Calculated properties

trigonal CaCd3Se2Te2 (space group P3m1) by DFT (r2SCAN) → volume of the unit cell 270.8 Å³, number of atoms in the cell 8, volume per atom 33.85 Å³
rhombohedral Ga4AlAs3Sb2 (space group R3m) by DFT-PBEsol → conventional cell volume (hexagonal axes, 30 atoms) 754.8 Å³
C15b Laves phase CaMgNi4 by DFT-PBE → unit cell volume (Z = 4) 345.6 Å³, volume per atom 14.40 Å³
monoclinic Sr2Sn3O8 (space group C2/m) by AM05 → unit-cell volume 396.6 Å³, number of formula units Z 2
orthorhombic Na3Sr2CaAsSb2 (space group Amm2) by r2SCAN+SOC → unit cell volume (18 atoms) 529.0 Å³
hexagonal WMo2S6 (space group P-6m2) by DFT (LDA) → unit cell volume 157.0 Å³, number of atoms in the cell 9
trigonal Cu2Ga2Sn (space group P-3m1) by DFT-PBEsol → cell volume V 85.80 Å³, number of formula units Z 1, volume per atom 17.16 Å³
LiMgBN2 (space group I-4m2) by DFT (r2SCAN) → conventional cell volume 125.9 Å³, number of atoms in the cell 10
monoclinic InPt2Si2 (space group C2/m) by rev-vdW-DF2 → cell volume V 174.6 Å³, number of atoms in the cell 10, volume per atom 17.46 Å³
hexagonal Ti2ZrRuN4 (space group P-6m2) by DFT (r2SCAN) → conventional cell volume (8 atoms) 83.94 Å³
orthorhombic TiNiGe (space group Pnma) by DFT (r2SCAN) → volume of the conventional unit cell 164.5 Å³, number of atoms in the cell 12
SrSc2Ga4 (space group Immm) by DFT (r2SCAN) → unit cell volume (14 atoms) 307.6 Å³